When HfAu3 (Pmmn) is calculated with DFT-r2SCAN, the phonon energy ħω below which 50% of the resistivity ρ(77 K) arises is 8.5 meV.
When YPtSn (P-62m) is calculated with DFT-r2SCAN, the phonon energy ħω below which 50% of the resistivity ρ(77 K) arises is 9.7 meV.
When tricopper silicide (Cu3Si) (Imm2) is calculated with DFT-r2SCAN, the phonon energy ħω below which 50% of the resistivity ρ(77 K) arises is 14 meV.
When CsCl-type MgAu is calculated with DFT-r2SCAN, the phonon energy ħω below which 50% of the resistivity ρ(77 K) arises is 6.5 meV.
When SmCuSn (P63mc) is calculated with DFT-r2SCAN, the phonon energy ħω below which 50% of the resistivity ρ(77 K) arises is 13 meV.
When Ti3CAs (Cmcm) is calculated with DFT-r2SCAN, the phonon energy ħω below which 50% of the resistivity ρ(77 K) arises is 23 meV.
When NiPtCuGa (Pmmm) is calculated with DFT-r2SCAN, the phonon energy ħω below which 50% of the resistivity ρ(77 K) arises is 11 meV.
When RuSn2 (I4/mcm) is calculated with PBEsol with spin–orbit coupling, the phonon energy ħω below which 50% of the resistivity ρ(77 K) arises is 8.9 meV.
We ran DFT-r2SCAN on Sc5SiSe4 (I4/m) and found that its phonon energy ħω below which 50% of the resistivity ρ(77 K) arises is 18 meV.
We ran DFT-r2SCAN on YNiGe2 (Cmcm) and found that its phonon energy ħω below which 50% of the resistivity ρ(77 K) arises is 12 meV.
We ran DFT-r2SCAN on FeSi-type PdGa and found that its phonon energy ħω below which 50% of the resistivity ρ(77 K) arises is 12 meV.
When palladium ditelluride (PdTe2) (P-3m1) is calculated with PBEsol with spin–orbit coupling, the phonon energy ħω below which 50% of the resistivity ρ(77 K) arises is 11 meV.